Simulation summary

orthorhombic Zn$_2$InAsN$_4$ in Pmn2$_1$ by r2SCAN meta-GGA -> volume of the unit cell 197.4 Å³, number of formula units Z 2, volume per atom 12.34 Å³
HfTaMn2Co4Sb4 in I-4 by r2SCAN meta-GGA -> volume of the unit cell (Z = 2) 417.8 Å³
orthorhombic GaAl$_2$P$_3$ in Imm2 by vdW-DF3-opt2 -> volume of the unit cell (Z = 2) 247.1 Å³
CsFe2SbP in Cmcm by DFT (PBEsol) -> unit cell volume 447.1 Å³, number of formula units Z 4
rhombohedral Mn$_2$Te$_2$Se in R-3m by r2SCAN+rVV10 -> unit cell volume (hexagonal axes, Z = 3) 363.8 Å³, volume per atom 24.25 Å³
triclinic CaTiPbO$_5$ in P-1 by DFT (PBEsol) -> unit cell volume 205.1 Å³, number of atoms in the cell 16
monoclinic ZrMo$_3$N$_4$ in C2/m by PET-OMat-S (machine-learned potential) -> unit cell volume (Z = 2) 171.9 Å³
orthorhombic YAl$_3$N$_4$ in Pmmm by PET-OMat-S (machine-learned potential) -> volume of the unit cell (8 atoms) 81.86 Å³
orthorhombic Mn$_2$Mg$_5$Ga in Pbam by r2SCAN+rVV10 -> unit cell volume (Z = 2) 299.7 Å³, volume per atom 18.73 Å³
monoclinic Li$_2$BaGeSTeSe$_2$ in Cm by AM05 -> cell volume (16 atoms) 425.9 Å³
YVO4 in I41/amd by vdW-DF2 -> cell volume V 338.9 Å³, number of atoms in the cell 24
tetragonal Hf$_2$MoPd in P4/mmm by HISS -> unit cell volume (4 atoms) 72.69 Å³, volume per atom 18.17 Å³
wurtzite MgSe in P63mc by r2SCAN meta-GGA -> conventional cell volume (Z = 2) 104.8 Å³
trigonal Nb$_7$MoC$_4$ in P3m1 by r2SCAN+D3(BJ)-ATM -> unit cell volume (12 atoms) 165.5 Å³
trigonal Lu$_2$MgAl$_4$Te$_4$S$_6$ in P-3m1 by HSE06+D3 -> volume of the conventional unit cell 429.1 Å³, number of formula units Z 1
Zr5Li in P4/mmm by r2SCAN meta-GGA -> unit cell volume 134.7 Å³, number of formula units Z 1
SnSi2O6 in C2/c by r2SCAN meta-GGA -> unit cell volume (Z = 4) 436.7 Å³
tetragonal Mg$_3$PtPd$_2$ in P4/mmm by DFT (PBEsol) -> cell volume V (Z = 1) 92.58 Å³
tetragonal CuAlSnS$_4$ in I-4 by r2SCAN meta-GGA -> volume of the unit cell 306.7 Å³, number of formula units Z 2, volume per atom 21.91 Å³
tetragonal Ti$_4$Nb$_3$Al$_9$ in P4/mmm by revTPSS -> volume of the unit cell (16 atoms) 256.7 Å³
α-barium aluminum pentafluoride by HSE06 hybrid DFT -> unit cell volume 390.3 Å³, number of atoms in the cell 28
orthorhombic RuMo$_3$Si$_8$ in Cmmm by DFT (PBEsol) -> volume of the conventional unit cell (Z = 2) 359.4 Å³
orthorhombic Sr$_2$AgAuCo$_2$Si$_4$ in C222 by HSEsol -> unit cell volume 363.9 Å³, number of atoms in the cell 20, volume per atom 18.20 Å³
hexagonal Ta$_2$W$_3$N$_5$ in P-6m2 by DFT (PBE) -> volume of the conventional unit cell 106.0 Å³, number of atoms in the cell 10, volume per atom 10.60 Å³